Calculated properties

According to r2SCAN meta-GGA, NiSe2Zr (P21/m, No. 11) has a ΔE_f of -1.11 eV/atom.